## Hf$_3$TaN$_2$ (No. 63)
DFT (r2SCAN) results
absorption cross section per unit volume of a small sphere in water from 400 to 700 nm: 15 μm²/μm³
absorption cross section per unit volume of a small sphere in water from 700 to 1350 nm: 7.7 μm²/μm³

## Cd4SeS3 (R3m)
r²SCAN+rVV10 results
elastic constant C$_{11}$: 87.1 GPa
elastic constant C$_{12}$: 49.6 GPa
elastic constant C$_{13}$: 44.5 GPa
elastic constant C$_{33}$: 92.8 GPa
elastic constant C$_{44}$: 13.3 GPa
elastic constant C$_{14}$: 7.2 GPa

## BaYPdTe3 (Cmcm)
r²SCAN+rVV10 results
ε$_1$ at 633 nm: 8.1
imaginary part of the dielectric function at 633 nm: 3.1

## Zr$_3$TiCo$_8$ (No. 160)
DFT (r2SCAN) results
atomic volume: 13.6 Å3/atom